{"compound": "cesium antimonide", "space_group": "P63/mmc", "method": "r²SCAN+rVV10", "field gradient Vzz (Sb) [×10²¹ V/m²]": 2.94, "field gradient's asymmetry (Sb)": 0.00, "quadrupole coupling size (Sb) [MHz]": 38.7, "highest NQR line (Sb) [MHz]": 11.6}
{"compound": "LaRh6P4", "space_group": "P-6m2", "method": "r2SCAN meta-GGA", "field gradient Vzz (La) [×10²¹ V/m²]": -4.59, "field gradient's asymmetry (La)": 0.00, "quadrupole coupling size (La) [MHz]": 22.8, "highest NQR line (La) [MHz]": 4.90}
{"compound": "La2MgNi", "space_group": "P4/mmm", "method": "r2SCAN meta-GGA", "field gradient Vzz (La) [×10²¹ V/m²]": 1.00, "field gradient's asymmetry (La)": 0.00, "quadrupole coupling size (La) [MHz]": 4.96, "highest NQR line (La) [MHz]": 1.06, "field gradient Vzz (Mg) [×10²¹ V/m²]": -0.03, "field gradient Vzz (Ni) [×10²¹ V/m²]": 0.03}
{"compound": "Zr3Ni2Zn9", "space_group": "Immm", "method": "r2SCAN meta-GGA", "field gradient Vzz (Ni) [×10²¹ V/m²]": -1.06, "field gradient's asymmetry (Ni)": 0.41, "quadrupole coupling size (Ni) [MHz]": 4.15, "highest NQR line (Ni) [MHz]": 2.13}
{"compound": "SrGe(AsO4)2", "space_group": "C2/m", "method": "r2SCAN meta-GGA", "field gradient Vzz (Sr) [×10²¹ V/m²]": -8.87, "field gradient's asymmetry (Sr)": 0.31, "quadrupole coupling size (Sr) [MHz]": 65.4, "highest NQR line (Sr) [MHz]": 10.8, "field gradient Vzz (Ge) [×10²¹ V/m²]": -4.35, "field gradient's asymmetry (Ge)": 0.21}
{"compound": "Cs2RbBi2", "space_group": "C2/c", "method": "r²SCAN+rVV10", "field gradient Vzz (Cs) [×10²¹ V/m²]": 3.90, "field gradient's asymmetry (Cs)": 0.46, "quadrupole coupling size (Cs) [MHz]": 0.324, "highest NQR line (Cs) [MHz]": 0.068, "field gradient Vzz (Rb) [×10²¹ V/m²]": -1.70, "field gradient's asymmetry (Rb)": 0.46}
{"compound": "LaRhPd", "space_group": "Imma", "method": "r2SCAN meta-GGA", "field gradient Vzz (Pd) [×10²¹ V/m²]": -12.4, "field gradient's asymmetry (Pd)": 0.07, "quadrupole coupling size (Pd) [MHz]": 198, "highest NQR line (Pd) [MHz]": 59.3}
{"compound": "Pt(PO4)(OH)", "space_group": "P-1", "method": "r2SCAN meta-GGA", "field gradient Vzz (H) [×10²¹ V/m²]": 2.99, "field gradient's asymmetry (H)": 0.17, "quadrupole coupling size (H) [MHz]": 0.206, "highest NQR line (H) [MHz]": 0.164, "field gradient Vzz (P) [×10²¹ V/m²]": 1.85, "field gradient's asymmetry (P)": 0.34}